Calculated properties

CoRh2Ge4 (space group C2/m) by r2SCAN -> bulk modulus K 126 GPa
GaZrRh2 (space group #139) by r2SCAN -> bulk modulus K 197 GPa
Ag2PdTi (space group #99) by r2SCAN -> bulk modulus K 122 GPa
RhCoS4 (space group #14) by r2SCAN -> bulk modulus K 125 GPa
GaSbS3 (space group #62) by r2SCAN+rVV10 -> bulk modulus K 25 GPa
VPtB5As2P4O26 (space group #3) by r2SCAN -> bulk modulus K 52 GPa
Bi4Co3IO14 (space group Cm) by r2SCAN+U -> bulk modulus K 102 GPa
Ca2InBiSb (space group P21/m) by r2SCAN+rVV10 -> bulk modulus K 43 GPa
RuSbAs (space group #31) by r2SCAN -> bulk modulus K 142 GPa
MoBa2O4 (space group #71) by r2SCAN+U -> bulk modulus K 122 GPa
VTe (space group #194) by r2SCAN+rVV10 -> bulk modulus K 66 GPa
NiP4O12 (space group C2/c) by r2SCAN+U -> bulk modulus K 39 GPa